First-principles data

Crystal & Space group & Theory & Net magnetic moment [μB per formula unit] \\
\hline
hexagonal ScNb2B6 (scandium niobium boride) & P6/mmm & r2SCAN & 0.00 \\
trigonal GeILa & P-3m1 & rev-vdW-DF2 & 0.00 \\